DFT results

TiCu3Al intermetallic (R-3m, #166) was studied in r2SCAN meta-GGA, where its volume of the unit cell (hexagonal axes) equals 396.0 Å³, its number of atoms in the cell equals 30 and its volume per atom equals 13.20 Å³.

Sc4Ni7Si6 (Im-3m) was studied in r2SCAN meta-GGA, where its cell volume V equals 461.7 Å³ and its number of atoms in the cell equals 34.

Within r2SCAN meta-GGA, barium osmium oxide (BaOsO3) (Pm-3m, #221) is found to have a conventional cell volume (Z = 1) of 65.30 Å³.

orthorhombic Bi2Se3 was studied in optB88-vdW, where its volume of the unit cell equals 582.2 Å³, its number of formula units Z equals 4 and its volume per atom equals 29.11 Å³.

Within r2SCAN meta-GGA, MgCdZn4Se6 (P3m1) is found to have a volume of the conventional unit cell of 290.3 Å³ and a number of formula units Z of 1.

WVN (P2/m) was studied in r²SCAN+SOC, where its volume of the conventional unit cell equals 66.90 Å³ and its number of atoms in the cell equals 6.

Within r2SCAN meta-GGA, LaPrMg4 intermetallic (P4/nmm, #129) is found to have a unit cell volume of 332.8 Å³ and a number of atoms in the cell of 12.

CuSbSnTe (R3m, #160) was studied in HSE12s, where its cell volume V (hexagonal axes, 12 atoms) equals 364.3 Å³.

tin carbide (SnC) (P3m1, #156) was studied in r2SCAN meta-GGA, where its unit cell volume equals 450.0 Å³ and its number of formula units Z equals 14.

Within PET-OMat-S (machine-learned potential), gold yttrium sulfide (AuYS2) (P3m1, #156) is found to have a volume of the unit cell (4 atoms) of 98.65 Å³.

AsBr2Ca3Cl (P4/mmm, #123) was studied in DFT (PBEsol), where its conventional cell volume equals 196.0 Å³ and its number of atoms in the cell equals 7.

rubidium gallium rhodium selenide (RbGaRh2Se6) (C2/m, #12) was studied in r²SCAN+rVV10, where its volume of the conventional unit cell equals 548.4 Å³ and its number of formula units Z equals 2.

Within r²SCAN+U, zinc nickel oxide (ZnNi4O5) (C2/m, #12) is found to have a unit cell volume of 185.2 Å³ and a number of atoms in the cell of 20.

titanium niobium nitride (Ti2NbN3) (I4/mmm, #139) was studied in PET-OMat-S (machine-learned potential), where its cell volume equals 121.8 Å³, its number of formula units Z equals 2 and its volume per atom equals 10.15 Å³.

Within r2SCAN meta-GGA, AlNbO6PbSr (P4/nmm, #129) is found to have a volume of the unit cell (20 atoms) of 238.8 Å³.

TiW7 intermetallic (P4/mmm, #123) was studied in SevenNet-l3i5 (machine-learned potential), where its cell volume V (Z = 1) equals 129.3 Å³.

lead cadmium tin sulfide (Pb2Cd2SnS5) (R3m, #160) was studied in PET-OMAD-S (machine-learned potential), where its cell volume V (hexagonal axes, Z = 3) equals 682.5 Å³.

Within r2SCAN meta-GGA, H6O6PbRb2 (R-3, #148) is found to have a unit-cell volume (hexagonal axes) of 530.5 Å³ and a number of atoms in the cell of 45.

Within r2SCAN meta-GGA, Fe2PtAgNi4 intermetallic (P4/mmm, #123) is found to have a unit cell volume of 99.17 Å³ and a number of formula units Z of 1.

Within DFT (PBEsol), L12 Pd3Sn (Pm-3m) is found to have a unit cell volume of 62.84 Å³ and a number of formula units Z of 1.

Within DFT (PBEsol), zirconium oxide (Zr3O) (R-3c, #167) is found to have a volume of the unit cell (hexagonal axes) of 418.6 Å³ and a number of atoms in the cell of 24.

Cu12O16P3Pt (Cm, #8) was studied in r2SCAN meta-GGA, where its cell volume (Z = 2) equals 751.4 Å³ and its volume per atom equals 11.74 Å³.

Within r2SCAN meta-GGA, Cr5Pt (Cmmm) (remark: doubtful) is found to have a cell volume of 166.4 Å³ and a number of atoms in the cell of 12.

SrAg2Al3 intermetallic (P6/mmm, #191) was studied in DFT (PBEsol), where its volume of the conventional unit cell equals 118.6 Å³ and its number of formula units Z equals 1.